Ga3Co (space group P42/mnm) by vdW-DF2 → unit cell volume (16 atoms) 287.2 Å³
Ga3Zn5Ba2 (space group P-4m2) by r2SCAN meta-GGA → unit-cell volume 219.1 Å³, number of atoms in the cell 10
SnCoLa (space group Pnma) by DFT (PBE) → unit cell volume (Z = 4) 268.7 Å³
CrBe12 (space group I4/mmm) by PET-OMat-S (machine-learned potential) → unit cell volume (Z = 2) 212.7 Å³